First-principles data

Na4IBr3 (space group Pm-3m)
functional: DFT (PBEsol)
average electronic part of the relative permittivity: 3.066
orientation-averaged linear thermal expansion coefficient α_L(300 K): 43.46 ×10⁻⁶ K⁻¹
Grüneisen coefficient at a temperature of 300 K: 1.800
Cp (300 K): 208.64 J/(mol K)
entropy at 298.15 K: 364.96 J/(mol K)
zero-frequency electronic refractive index (directional average): 1.751